DFT results

* In0.125Al0.25Ga0.625N–In0.125Al0.375Ga0.5N heterointerface, pseudomorphic on GaN(10−10): HSE06+SOC calculated band gap of the first layer 3.226 eV, calculated band gap of the second layer 3.269 eV
* GaAs0.875Sb0.125/AlAs0.625Sb0.375 on GaAs(001): HSE06+SOC calculated band gap of the first layer 1.057 eV, calculated band gap of the second layer 1.184 eV